Hole carriers in chopinite Mg3P2O8 was studied in HSE06 + spin-orbit coupling (remark: The holes are so heavy that they may hop rather than move in bands, which the calculation assumes), where its S at carrier concentration 1e+18 cm⁻³ and T = 600 K equals 832 μV/K, its S at carrier concentration 1e+19 cm⁻³ and T = 600 K equals 634 μV/K, its S at carrier concentration 1e+20 cm⁻³ and T = 600 K equals 435 μV/K and its S at carrier concentration 1e+21 cm⁻³ and T = 600 K equals 234 μV/K.

Within r2SCAN + spin-orbit coupling, hole carriers in In4Se3S (space group P63mc, no. 186) (remark: The undoped crystal's own electrons and holes change the coefficient by 10 μV/K or more up to 10¹⁸ per cm³ at 900 K, and the second set's often at heavier doping and lower temperature too. Those values hang on the gap, and on giving electrons and holes the same relaxation time. r2SCAN usually makes a gap too narrow. HSE06 gives these bands a gap of 1.25 eV) is found to have a S at carrier concentration 1e+18 cm⁻³ and T = 600 K of 542 μV/K, a S at carrier concentration 1e+19 cm⁻³ and T = 600 K of 345 μV/K and a S at carrier concentration 1e+20 cm⁻³ and T = 600 K of 152 μV/K.

Within HSE06 + spin-orbit coupling, n-type carriers in Ga2SrO4 (space group P21/c, no. 14) is found to have a S at carrier concentration 1e+18 cm⁻³ and T = 600 K of -456 μV/K, a S at carrier concentration 1e+19 cm⁻³ and T = 600 K of -262 μV/K and a S at carrier concentration 1e+20 cm⁻³ and T = 600 K of -99 μV/K.

Within HSE06 + spin-orbit coupling, n-type carriers in RbVO2(SeO4)·3H2O (space group P21, no. 4) is found to have a S at carrier concentration 1e+18 cm⁻³ and T = 600 K of -781 μV/K, a S at carrier concentration 1e+19 cm⁻³ and T = 600 K of -582 μV/K, a S at carrier concentration 1e+20 cm⁻³ and T = 600 K of -384 μV/K and a S at carrier concentration 1e+21 cm⁻³ and T = 600 K of -181 μV/K.

N-type carriers in InSbSe (space group Cm, no. 8) was studied in r2SCAN + spin-orbit coupling, where its S at carrier concentration 1e+18 cm⁻³ and T = 600 K equals -436 μV/K, its S at carrier concentration 1e+19 cm⁻³ and T = 600 K equals -247 μV/K, its S at carrier concentration 1e+20 cm⁻³ and T = 600 K equals -125 μV/K and its S at carrier concentration 1e+21 cm⁻³ and T = 600 K equals -82 μV/K.

Within HSE06 + spin-orbit coupling, n-type carriers in hexagonal La2O3 is found to have a S at carrier concentration 1e+18 cm⁻³ and T = 600 K of -731 μV/K, a S at carrier concentration 1e+19 cm⁻³ and T = 600 K of -533 μV/K, a S at carrier concentration 1e+20 cm⁻³ and T = 600 K of -339 μV/K and a S at carrier concentration 1e+21 cm⁻³ and T = 600 K of -164 μV/K.

Hole carriers in hashemite (CrBaO4) was studied in HSE06 + spin-orbit coupling, where its S at carrier concentration 1e+18 cm⁻³ and T = 600 K equals 811 μV/K, its S at carrier concentration 1e+19 cm⁻³ and T = 600 K equals 613 μV/K, its S at carrier concentration 1e+20 cm⁻³ and T = 600 K equals 415 μV/K and its S at carrier concentration 1e+21 cm⁻³ and T = 600 K equals 221 μV/K.

N-type carriers in Sn2Sr3O7 (space group Cmcm, no. 63) was studied in HSE06 + spin-orbit coupling, where its S at carrier concentration 1e+18 cm⁻³ and T = 600 K equals -469 μV/K, its S at carrier concentration 1e+19 cm⁻³ and T = 600 K equals -274 μV/K and its S at carrier concentration 1e+20 cm⁻³ and T = 600 K equals -108 μV/K.

N-type carriers in PdBi2O4 (space group P4/ncc, no. 130) was studied in HSE06 + spin-orbit coupling, where its S at carrier concentration 1e+18 cm⁻³ and T = 600 K equals -604 μV/K, its S at carrier concentration 1e+19 cm⁻³ and T = 600 K equals -406 μV/K, its S at carrier concentration 1e+20 cm⁻³ and T = 600 K equals -216 μV/K and its S at carrier concentration 1e+21 cm⁻³ and T = 600 K equals -70 μV/K.

Hole carriers in K2S3 (space group Cmc21, no. 36) was studied in HSE06 + spin-orbit coupling, where its S at carrier concentration 1e+18 cm⁻³ and T = 600 K equals 754 μV/K, its S at carrier concentration 1e+19 cm⁻³ and T = 600 K equals 555 μV/K, its S at carrier concentration 1e+20 cm⁻³ and T = 600 K equals 357 μV/K and its S at carrier concentration 1e+21 cm⁻³ and T = 600 K equals 159 μV/K.

Within r2SCAN + spin-orbit coupling, holes in HoRh3C (space group Pm-3m) (remark: The undoped crystal's own electrons and holes change the coefficient by 10 μV/K or more up to 10²⁰ per cm³ at 300 K, up to 10²¹ at 600 K and up to 10²¹ at 900 K, and the second set's often at heavier doping and lower temperature too. Those values, of which some even have their sign reversed, hang on the overlap, and on giving electrons and holes the same relaxation time. r2SCAN can close a real gap. In the DFT code and without spin-orbit coupling, HSE06 gives these bands no gap) is found to have a S at carrier concentration 1e+18 cm⁻³ and T = 600 K of -12 μV/K, a S at carrier concentration 1e+19 cm⁻³ and T = 600 K of -12 μV/K, a S at carrier concentration 1e+20 cm⁻³ and T = 600 K of -9 μV/K and a S at carrier concentration 1e+21 cm⁻³ and T = 600 K of 32 μV/K.

Hole carriers in AuYTe2 (space group Amm2, no. 38) was studied in HSE06 + spin-orbit coupling, where its S at carrier concentration 1e+18 cm⁻³ and T = 600 K equals -2 μV/K, its S at carrier concentration 1e+19 cm⁻³ and T = 600 K equals -2 μV/K, its S at carrier concentration 1e+20 cm⁻³ and T = 600 K equals -2 μV/K and its S at carrier concentration 1e+21 cm⁻³ and T = 600 K equals -3 μV/K.

Within HSE06 + spin-orbit coupling, n-type carriers in MgNaH3 (space group Pnma, no. 62) is found to have a S at carrier concentration 1e+18 cm⁻³ and T = 600 K of -541 μV/K, a S at carrier concentration 1e+19 cm⁻³ and T = 600 K of -348 μV/K, a S at carrier concentration 1e+20 cm⁻³ and T = 600 K of -185 μV/K and a S at carrier concentration 1e+21 cm⁻³ and T = 600 K of -107 μV/K.

Within HSE06 + spin-orbit coupling, n-type carriers in AlN (space group F-43m, no. 216) is found to have a S at carrier concentration 1e+18 cm⁻³ and T = 600 K of -550 μV/K, a S at carrier concentration 1e+19 cm⁻³ and T = 600 K of -353 μV/K, a S at carrier concentration 1e+20 cm⁻³ and T = 600 K of -168 μV/K and a S at carrier concentration 1e+21 cm⁻³ and T = 600 K of -48 μV/K.

Within r2SCAN + spin-orbit coupling, hole carriers in A-type Pr2O3 is found to have a S at carrier concentration 1e+18 cm⁻³ and T = 600 K of 862 μV/K, a S at carrier concentration 1e+19 cm⁻³ and T = 600 K of 663 μV/K, a S at carrier concentration 1e+20 cm⁻³ and T = 600 K of 466 μV/K and a S at carrier concentration 1e+21 cm⁻³ and T = 600 K of 275 μV/K.

Within HSE06 + spin-orbit coupling, electrons in Ga3AlSb4 (space group P-43m) is found to have a S at carrier concentration 1e+18 cm⁻³ and T = 600 K of -477 μV/K, a S at carrier concentration 1e+19 cm⁻³ and T = 600 K of -284 μV/K, a S at carrier concentration 1e+20 cm⁻³ and T = 600 K of -126 μV/K and a S at carrier concentration 1e+21 cm⁻³ and T = 600 K of -65 μV/K.

Hole carriers in VNa3OS3 (space group Cmc21, no. 36) was studied in HSE06 + spin-orbit coupling, where its S at carrier concentration 1e+18 cm⁻³ and T = 600 K equals 721 μV/K, its S at carrier concentration 1e+19 cm⁻³ and T = 600 K equals 522 μV/K, its S at carrier concentration 1e+20 cm⁻³ and T = 600 K equals 326 μV/K and its S at carrier concentration 1e+21 cm⁻³ and T = 600 K equals 140 μV/K.

Within r2SCAN + spin-orbit coupling, n-type carriers in La2Ba2O5 (space group Pnma, no. 62) is found to have a S at carrier concentration 1e+18 cm⁻³ and T = 600 K of -514 μV/K, a S at carrier concentration 1e+19 cm⁻³ and T = 600 K of -318 μV/K, a S at carrier concentration 1e+20 cm⁻³ and T = 600 K of -138 μV/K and a S at carrier concentration 1e+21 cm⁻³ and T = 600 K of -31 μV/K.

Within HSE06 + spin-orbit coupling, electrons in TaRuSb (space group F-43m) is found to have a S at carrier concentration 1e+18 cm⁻³ and T = 600 K of -543 μV/K, a S at carrier concentration 1e+19 cm⁻³ and T = 600 K of -347 μV/K, a S at carrier concentration 1e+20 cm⁻³ and T = 600 K of -166 μV/K and a S at carrier concentration 1e+21 cm⁻³ and T = 600 K of -80 μV/K.

N-type carriers in ZnCaSbF (space group P4/nmm, no. 129) was studied in HSE06 + spin-orbit coupling, where its S at carrier concentration 1e+18 cm⁻³ and T = 600 K equals -455 μV/K, its S at carrier concentration 1e+19 cm⁻³ and T = 600 K equals -260 μV/K and its S at carrier concentration 1e+20 cm⁻³ and T = 600 K equals -86 μV/K.

Within r2SCAN + spin-orbit coupling, holes in SrLaMgNbO6 (space group I-4) is found to have a S at carrier concentration 1e+18 cm⁻³ and T = 600 K of 822 μV/K, a S at carrier concentration 1e+19 cm⁻³ and T = 600 K of 624 μV/K, a S at carrier concentration 1e+20 cm⁻³ and T = 600 K of 427 μV/K and a S at carrier concentration 1e+21 cm⁻³ and T = 600 K of 235 μV/K.

Within HSE06 + spin-orbit coupling, hole carriers in PdLa2S3 (space group C2/c, no. 15) is found to have a S at carrier concentration 1e+18 cm⁻³ and T = 600 K of 648 μV/K, a S at carrier concentration 1e+19 cm⁻³ and T = 600 K of 450 μV/K, a S at carrier concentration 1e+20 cm⁻³ and T = 600 K of 254 μV/K and a S at carrier concentration 1e+21 cm⁻³ and T = 600 K of 72 μV/K.

Hole carriers in KVO2(SeO4)·3H2O (space group P21, no. 4) was studied in HSE06 + spin-orbit coupling (remark: The holes are so heavy that they may hop rather than move in bands, which the calculation assumes), where its S at carrier concentration 1e+18 cm⁻³ and T = 600 K equals 792 μV/K, its S at carrier concentration 1e+19 cm⁻³ and T = 600 K equals 594 μV/K, its S at carrier concentration 1e+20 cm⁻³ and T = 600 K equals 395 μV/K and its S at carrier concentration 1e+21 cm⁻³ and T = 600 K equals 190 μV/K.

Hole carriers in In2Se5 (space group Cc, no. 9) was studied in r2SCAN + spin-orbit coupling, where its S at carrier concentration 1e+18 cm⁻³ and T = 600 K equals 679 μV/K, its S at carrier concentration 1e+19 cm⁻³ and T = 600 K equals 481 μV/K, its S at carrier concentration 1e+20 cm⁻³ and T = 600 K equals 285 μV/K and its S at carrier concentration 1e+21 cm⁻³ and T = 600 K equals 107 μV/K.

Within r2SCAN + spin-orbit coupling, hole carriers in Ti3Ba2O8 (space group C2/m, no. 12) is found to have a S at carrier concentration 1e+18 cm⁻³ and T = 600 K of 779 μV/K, a S at carrier concentration 1e+19 cm⁻³ and T = 600 K of 581 μV/K, a S at carrier concentration 1e+20 cm⁻³ and T = 600 K of 384 μV/K and a S at carrier concentration 1e+21 cm⁻³ and T = 600 K of 195 μV/K.

N-type carriers in Ti2ZrO6 (space group Cm, no. 8) was studied in HSE06 + spin-orbit coupling, where its S at carrier concentration 1e+18 cm⁻³ and T = 600 K equals -719 μV/K, its S at carrier concentration 1e+19 cm⁻³ and T = 600 K equals -521 μV/K, its S at carrier concentration 1e+20 cm⁻³ and T = 600 K equals -324 μV/K and its S at carrier concentration 1e+21 cm⁻³ and T = 600 K equals -137 μV/K.

Within HSE06 + spin-orbit coupling, hole carriers in ScCuTe2 (space group C2/m, no. 12) is found to have a S at carrier concentration 1e+18 cm⁻³ and T = 600 K of 375 μV/K, a S at carrier concentration 1e+19 cm⁻³ and T = 600 K of 280 μV/K and a S at carrier concentration 1e+20 cm⁻³ and T = 600 K of 130 μV/K.

Electrons in GaAl3O6 (space group P-1) was studied in HSE06 + spin-orbit coupling, where its S at carrier concentration 1e+18 cm⁻³ and T = 600 K equals -456 μV/K, its S at carrier concentration 1e+19 cm⁻³ and T = 600 K equals -262 μV/K and its S at carrier concentration 1e+20 cm⁻³ and T = 600 K equals -99 μV/K.

Within HSE06 + spin-orbit coupling, hole carriers in Re2BiO6 (space group C2/c, no. 15) is found to have a S at carrier concentration 1e+18 cm⁻³ and T = 600 K of -13 μV/K, a S at carrier concentration 1e+19 cm⁻³ and T = 600 K of -13 μV/K, a S at carrier concentration 1e+20 cm⁻³ and T = 600 K of -14 μV/K and a S at carrier concentration 1e+21 cm⁻³ and T = 600 K of -16 μV/K.

Within r2SCAN + spin-orbit coupling, hole carriers in Hf2CN4 (space group P-3m1, no. 164) is found to have a S at carrier concentration 1e+18 cm⁻³ and T = 600 K of 706 μV/K, a S at carrier concentration 1e+19 cm⁻³ and T = 600 K of 508 μV/K, a S at carrier concentration 1e+20 cm⁻³ and T = 600 K of 310 μV/K and a S at carrier concentration 1e+21 cm⁻³ and T = 600 K of 128 μV/K.

Within HSE06 + spin-orbit coupling, hole carriers in ZrS2 (space group P63mc, no. 186) is found to have a S at carrier concentration 1e+18 cm⁻³ and T = 600 K of 657 μV/K, a S at carrier concentration 1e+19 cm⁻³ and T = 600 K of 459 μV/K, a S at carrier concentration 1e+20 cm⁻³ and T = 600 K of 262 μV/K and a S at carrier concentration 1e+21 cm⁻³ and T = 600 K of 100 μV/K.

Within r2SCAN + spin-orbit coupling, hole carriers in ScK3Si2O7 (space group P63/mmc, no. 194) is found to have a S at carrier concentration 1e+18 cm⁻³ and T = 600 K of 698 μV/K, a S at carrier concentration 1e+19 cm⁻³ and T = 600 K of 500 μV/K, a S at carrier concentration 1e+20 cm⁻³ and T = 600 K of 303 μV/K and a S at carrier concentration 1e+21 cm⁻³ and T = 600 K of 130 μV/K.